Calculated properties

r2SCAN+U+rVV10 predicts that Mn2RhO6 in P-31m has a monolayer electron affinity of 7.48 eV, a net magnetic moment of the monolayer of 5 μB per formula unit, a monolayer thickness t (top to bottom atomic plane) of 1.92 Å, a lattice strain on going from bulk to free-standing monolayer of 0.0 %, a d_interlayer (bulk) of 4.37 Å and a shortest interatomic distance between layers of 2.91 Å.
r2SCAN+rVV10 predicts that Ba(SCN)Cl·H2O in Pnma has a monolayer electron affinity of 1.28 eV, a monolayer thickness t (top to bottom atomic plane) of 9.08 Å, a d_interlayer (bulk) of 9.95 Å and a shortest interatomic distance between layers of 2.38 Å.
r2SCAN+rVV10 predicts that Sn2P2O7 in C2/c has a monolayer electron affinity of 1.58 eV, a monolayer thickness t (top to bottom atomic plane) of 4.56 Å, a d_interlayer (bulk) of 5.82 Å and a shortest interatomic distance between layers of 2.93 Å.
r2SCAN+rVV10 gives Ga2SnI6 in R3 a monolayer electron affinity of 3.56 eV, a monolayer thickness t (top to bottom atomic plane) of 4.23 Å, a lattice strain on going from bulk to free-standing monolayer of 0.2 %, a d_interlayer (bulk) of 7.68 Å and a shortest interatomic distance between layers of 4.25 Å.
r2SCAN+U+rVV10 gives Fe3Sb2O4Br4 in Cmce a monolayer electron affinity of 3.86 eV, a monolayer thickness t (top to bottom atomic plane) of 4.08 Å, a d_interlayer (bulk) of 6.16 Å and a shortest interatomic distance between layers of 3.56 Å.
r2SCAN+rVV10 predicts that niobium diselenide in P-6m2 has a monolayer electron affinity of 5.52 eV, a net magnetic moment of the monolayer of 1 μB per formula unit, a monolayer thickness t (top to bottom atomic plane) of 3.35 Å, a lattice strain on going from bulk to free-standing monolayer of 0.0 %, a d_interlayer (bulk) of 7.04 Å and a shortest interatomic distance between layers of 3.70 Å.
r2SCAN+rVV10 predicts that Tl2CeBr6 in R-3 has a monolayer electron affinity of 5.91 eV, a monolayer thickness t (top to bottom atomic plane) of 3.13 Å, a lattice strain on going from bulk to free-standing monolayer of -0.2 %, a d_interlayer (bulk) of 5.95 Å and a shortest interatomic distance between layers of 3.68 Å.
r2SCAN+rVV10 predicts that AgCuI2Br6 in P-1 has a monolayer electron affinity of 6.34 eV, a net magnetic moment of the monolayer of 0.00 μB per formula unit, a monolayer thickness t (top to bottom atomic plane) of 5.29 Å, a d_interlayer (bulk) of 5.38 Å and a shortest interatomic distance between layers of 3.24 Å.
r2SCAN+rVV10 predicts that Eu(NO3)(OH)2 in P21 has a monolayer electron affinity of 7.55 eV, a monolayer thickness t (top to bottom atomic plane) of 8.90 Å, a d_interlayer (bulk) of 7.56 Å and a shortest interatomic distance between layers of 1.84 Å.
r2SCAN+rVV10 predicts that Sc2S3 in P-3m1 has a monolayer electron affinity of 5.03 eV, a monolayer thickness t (top to bottom atomic plane) of 5.83 Å, a lattice strain on going from bulk to free-standing monolayer of 0.0 %, a d_interlayer (bulk) of 8.99 Å and a shortest interatomic distance between layers of 3.83 Å.
r2SCAN+rVV10 gives tellurium trioxide in C2/m a monolayer electron affinity of 6.25 eV, a monolayer thickness t (top to bottom atomic plane) of 2.17 Å, a lattice strain on going from bulk to free-standing monolayer of 0.0 %, a d_interlayer (bulk) of 4.69 Å and a shortest interatomic distance between layers of 2.95 Å.